DFT results

| formula | symmetry | system | functional | result |
|---|---|---|---|---|
| YCr2Si2 | I4/mmm | +2% biaxial strain in the (001) plane, other dimensions held | PET-OMat-S (machine-learned potential) | elastic strain energy 8.073 meV/atom; average in-plane stress (tensile positive) 3.828 GPa |
| monoclinic TlIn2CrCl6 | P21/c, #14 | - | r²SCAN+U+rVV10 | Vzz(Cr) -0.97 ×10²¹ V/m²; asymmetry parameter of the electric field gradient at Cr 0.94; magnitude of CQ(Cr) 3.52 MHz; highest Cr NQR frequency 2.01 MHz |